DFT results

When Tl3PO4 (thallium(I) orthophosphate) (space group P63, No. 173) is calculated with DFT-r2SCAN, the formation enthalpy is -1.68 eV/atom.
We ran r²SCAN+rVV10 shifted to the HSE06 gap on YPS4 (yttrium thiophosphate) (space group P-1, No. 2) and found that its principal refractive index at 589 nm (axis inclined 26° to c) is 2.30, its RI at 589 nm (vibration direction 21° from b) is 2.38 and its refractive index at 589 nm for light polarized almost perpendicular to the bc plane is 2.47.
When Ba5Au4 (space group P21/c, No. 14) is calculated with DFT-r2SCAN, the Ba 5d partial density of states at the Fermi level per eV per Ba atom is 0.84 and the Au 5d partial density of states at the Fermi level per eV per Au atom is 0.037.
When R-3c GaF3(10-14) on Fm-3m HfO2(110) is calculated with r²SCAN+rVV10, the interface separation energy is 2.33 J/m², the minimum distance across the interface d_min is 1.89 Å and the interface dipole potential step ΔV is 4.19 eV.